## Ru$_5$Ta$_2$As (Pbam)
DFT-r2SCAN results
Ta 5d orbital occupancy per atom: 3.7
normalized first moment of the occupied Ta 5d projected density of states about E$_F$: -3.25 eV
Ru 4d orbital occupancy per atom: 7.3
normalized first moment of the occupied Ru 4d projected density of states about E$_F$: -2.74 eV
As 4s orbital occupancy per atom: 1.5
normalized first moment of the occupied As 4s projected density of states about E$_F$: -12.62 eV